Computed values

compound, symmetry, system, functional, remark, VBM depth below vacuum [eV]
SnGe4Se5(100), Pnma, -, r²SCAN+rVV10, -, 4.92
strontium lanthanum tantalum nitride (SrLa2Ta2N6), I4/mmm, "(001) surface plane, N-terminated, with La beneath, from the bulk band edges", HSE06, -, 3.42
Ruddlesden-Popper TiSr2O4(101), I4/mmm, "terminated by half a plane of O, with Sr beneath, from the bulk band edges", HSE06, -, 5.23
Ce4NS3Cl3, Cmc21, "(110) surface, ending in S over 2 Cl, from the bulk band edges", r²SCAN, -, 4.47
Ga2CuAsSe2(001), I-4m2, "terminated by half a plane of Cu, with Se beneath, from the bulk band edges", HSE06, -, 5.18
La3AsO3(001), C2/m, "O-terminated, with La beneath, from the bulk band edges", HSE06, -, 2.63
bismuth scandium selenide (BiScSe3), P21/m, "(001) surface plane, Se-terminated, with Bi beneath, from the bulk band edges", HSE06, -, 5.82
Ga2Ag2Se3S(20-1), C2, "Ag-terminated, with S beneath, from the bulk band edges", HSE06, -, 5.97
Mg2CdSeS2, Cmc21, "(100) surface, ending in CdSe over MgS, from the bulk band edges", HSE06, -, 7.15
lithium neodymium beryllium fluoride (LiNdBe2F8), P21, (100) surface plane, r²SCAN, 4f levels left out, 9.33
PdSiS3(100), C2/m, "S-terminated, with S and Pd beneath, from the bulk band edges", HSE06, -, 6.73
FeAlO5P(010), P21/c, "O-terminated, with AlO2 beneath, from the bulk band edges", HSE06, -, 7.18